Crystal  System  Method  min. optical phonon freq. at Γ (imag. as negative) [cm-1]
B1 PbS  -2% biaxial strain in the (111) plane  LDA  78.90